Q: What does r²SCAN give for RbMn5S8 (P1)?
A: The nearest neighbours (Mn–S) is 2.29 Å and the nearest neighbours (Rb–S) is 3.32 Å.

Q: What does r²SCAN give for V4WRu3 (Pmmm)?
A: The nearest neighbours (V–Ru) is 2.57 Å and the nearest neighbours (V–W) is 2.60 Å.

Q: What does r2SCAN+rVV10 give for EuAg2Te2 (P-3m1)?
A: The nearest neighbours (Ag–Te) is 2.86 Å and the nearest neighbours (Eu–Te) is 3.24 Å.

Task: estimate the r²SCAN result for MnRh5Pd2 (I4/mmm).
Answer: nearest neighbours (Mn–Rh) 2.66 Å, nearest neighbours (Rh–Rh) 2.66 Å and nearest neighbours (Pd–Pd) 2.70 Å

Q: What does r²SCAN give for Rb3CaCu2F9 (P-3m1)?
A: The nearest neighbours (Cu–F) is 2.02 Å, the nearest neighbours (Ca–F) is 2.22 Å and the nearest neighbours (Rb–F) is 2.93 Å.

Q: What does r2SCAN+rVV10 give for C19H16N4S (P-1)?
A: The nearest neighbours (C–H) is 1.08 Å, the nearest neighbours (N–N) is 1.28 Å, the nearest neighbours (C–N) is 1.31 Å, the nearest neighbours (C–C) is 1.37 Å and the nearest neighbours (C–S) is 1.73 Å.

Q: What does r²SCAN give for La2Ni3CuSb4 (P-4m2)?
A: The nearest neighbours (Ni–Sb) is 2.53 Å, the nearest neighbours (Cu–Sb) is 2.61 Å and the nearest neighbours (La–Ni) is 3.31 Å.

Q: What does r²SCAN give for NbPt8Zn2 (C2/m)?
A: The nearest neighbours (Pt–Zn) is 2.66 Å and the nearest neighbours (Nb–Pt) is 2.74 Å.

Task: estimate the r2SCAN+rVV10 result for La6As4P (Cmcm).
Answer: nearest neighbours (La–As) 2.95 Å and nearest neighbours (La–P) 3.00 Å

Task: estimate the r²SCAN result for SrNiGa (P4/nmm).
Answer: nearest neighbours (Ni–Ga) 2.42 Å and nearest neighbours (Sr–Ni) 3.13 Å

Task: estimate the r2SCAN+rVV10 result for Ba6AuAs2N (P21/c).
Answer: nearest neighbours (Ba–N) 2.66 Å, nearest neighbours (Ba–Au) 3.23 Å and nearest neighbours (Ba–As) 3.26 Å

Task: estimate the r2SCAN+rVV10 result for Al2AsSe4 (P4/nnc).
Answer: nearest neighbours (Al–Se) 2.39 Å and nearest neighbours (As–As) 2.69 Å

Q: What does r²SCAN give for Mn3Au7 (C2/m)?
A: The nearest neighbours (Mn–Au) is 2.77 Å and the nearest neighbours (Au–Au) is 2.86 Å.

Task: estimate the r²SCAN result for Y2ZrIr2 (Immm).
Answer: nearest neighbours (Ir–Ir) 2.60 Å, nearest neighbours (Zr–Ir) 2.66 Å and nearest neighbours (Y–Ir) 3.06 Å

Task: estimate the r2SCAN+rVV10 result for ScTi4Te8 (R-3m).
Answer: nearest neighbours (Ti–Te) 2.77 Å and nearest neighbours (Sc–Te) 2.85 Å

Task: estimate the r²SCAN result for Mg2AgAu4Al (R-3m).
Answer: nearest neighbours (Au–Al) 2.63 Å, nearest neighbours (Mg–Au) 2.72 Å and nearest neighbours (Ag–Au) 2.87 Å

Task: estimate the r2SCAN+U result for BaZnMn2F8 (P2/m).
Answer: nearest neighbours (Zn–F) 2.02 Å, nearest neighbours (Mn–F) 2.07 Å and nearest neighbours (Ba–F) 2.54 Å

Task: estimate the r²SCAN result for Hf4CoCu3 (Pmm2).
Answer: nearest neighbours (Cu–Cu) 2.57 Å, nearest neighbours (Hf–Co) 2.61 Å, nearest neighbours (Co–Cu) 2.63 Å and nearest neighbours (Hf–Cu) 2.69 Å

Task: estimate the r²SCAN result for BaAu2In (P63/mmc).
Answer: nearest neighbours (Au–In) 2.84 Å and nearest neighbours (Ba–Au) 3.42 Å

Task: estimate the r²SCAN result for CsNaMgO2 (C2/c).
Answer: nearest neighbours (Mg–O) 2.00 Å, nearest neighbours (Na–O) 2.36 Å and nearest neighbours (Cs–Na) 3.01 Å

Q: What does r²SCAN give for Hf2ZnAl3 (R-3m)?
A: The nearest neighbours (Zn–Al) is 2.59 Å and the nearest neighbours (Hf–Al) is 3.04 Å.

Q: What does r²SCAN give for LaRh3B (Pm-3m)?
A: The nearest neighbours (Rh–B) is 2.13 Å and the nearest neighbours (La–Rh) is 3.01 Å.

Q: What does r²SCAN give for LaZrRh (P4/nmm)?
A: The nearest neighbours (Zr–Rh) is 2.69 Å and the nearest neighbours (La–Rh) is 2.81 Å.

Task: estimate the r²SCAN result for EuNb2O6 (Pnma).
Answer: nearest neighbours (Nb–O) 1.90 Å and nearest neighbours (Eu–O) 2.49 Å